Computed values

When ordered Ta0.5Nb0.5RuSb [Pm, no. 6] is calculated with HSE06, the calculated direct band gap is 1.35 eV, the calculated band-gap energy (incl. SOC) is 1.09 eV and the calculated min. direct gap (incl. SOC) is 1.32 eV.

When SiTeS [P21/c, no. 14] is calculated with HSE06, the calculated direct band gap is 2.75 eV.

When wurtzite zinc sulphide (on the r2SCAN structure) is calculated with PBE0, the calculated direct band gap is 4.11 eV. As measured, ZnS (P63mc) has a band gap of 3.91 eV (2H, 2 K, gap at Gamma).

We ran r2SCAN+U+rVV10 on Rb2CaMnCl6 [Fm-3m, no. 225] and found that its calculated direct band gap is 4.82 eV.